| Compound | Symmetry | Theory | Remark | Result |
|---|---|---|---|---|
| MgCdNF | P3m1, trigonal | DFT-LDA | - | unit cell volume (4 atoms) 59.92 Å³ |
| TiMo2B4 | Immm, orthorhombic | r2SCAN meta-GGA | - | unit cell volume 133.2 Å³; number of formula units Z 2 |
| Sr2PtCuAl4 | Pm, monoclinic | r2SCAN meta-GGA | - | unit cell volume (Z = 1) 175.8 Å³ |
| Sr2NiIrO6 | C2/m, monoclinic | r2SCAN+U | - | unit cell volume (Z = 2) 243.4 Å³ |
| Si5GeP8 | Cc, monoclinic | DFT (PBEsol) | - | unit cell volume 1127 Å³; number of formula units Z 4; volume per atom 20.13 Å³ |
| InGaAl3P5 | Imm2 | r2SCAN meta-GGA | - | unit cell volume 428.9 Å³; number of formula units Z 2; volume per atom 21.45 Å³ |
| Rb2PdAs2 | Cmcm, orthorhombic | DFT (PBE) | - | unit cell volume (Z = 4) 641.4 Å³ |
| SrRhSbO6 | P312, trigonal | r2SCAN meta-GGA | - | unit cell volume 127.9 Å³; number of formula units Z 1; volume per atom 14.21 Å³ |
| carborundum | P63/mmc, hexagonal | DFT (PBEsol) | - | unit cell volume (4 atoms) 33.83 Å³ |
| Ti2TaNbCu2Al10 | I4/mmm, tetragonal | HISS | - | unit cell volume 494.4 Å³; number of formula units Z 2 |
| Fe4TeSe3S4 | Cm, monoclinic | DFT (PBEsol) | - | unit cell volume 366.2 Å³; number of atoms in the cell 24 |
| ScYAlN3 | P3m1, trigonal | DFT (PBEsol) | - | unit cell volume (Z = 1) 84.74 Å³ |
| WTi2S6 | P-6m2, hexagonal | r2SCAN+D3(BJ) | - | unit cell volume (Z = 1) 172.2 Å³ |
| La5Cd2Sn | I4/mcm | DFT (PBEsol) | - | unit cell volume 970.7 Å³; number of formula units Z 4 |
| CoPt2Ni | P4/mmm, tetragonal | HISS | doubtful | unit cell volume (Z = 1) 54.93 Å³ |
| Cd2MgSTe2 | P3m1 | MS-PBEl | - | unit cell volume 191.3 Å³; number of formula units Z 1 |
| Ti6ZnSn | P4/mmm, tetragonal | DFT (PBEsol) | - | unit cell volume (Z = 1) 131.0 Å³ |
| Pu2InSi | P4/mmm, tetragonal | DFT-LDA | not the ground state | unit cell volume (Z = 1) 83.40 Å³ |
| Ba4SmRu3O12 | Cm, monoclinic | r2SCAN meta-GGA | - | unit cell volume 1782 Å³; number of atoms in the cell 120 |
| Be2Sn2AsP3 | C2 | r2SCAN+rVV10 | - | unit cell volume 324.0 Å³; number of formula units Z 2 |
| Tl2FePd3S6 | P-3m1, trigonal | r2SCAN meta-GGA | - | unit cell volume (Z = 1) 254.4 Å³; volume per atom 21.20 Å³ |
| NaZnSbSe3 | P21/m, monoclinic | r2SCAN+rVV10 | - | unit cell volume (Z = 2) 317.6 Å³ |
| Zr4GeSi | I422, tetragonal | r2SCAN meta-GGA | - | unit cell volume 236.6 Å³; number of formula units Z 2 |
| Cu2CdTe3O8Cl2 | P2/c | r2SCAN+U+rVV10 | - | unit cell volume 524.2 Å³; number of atoms in the cell 32 |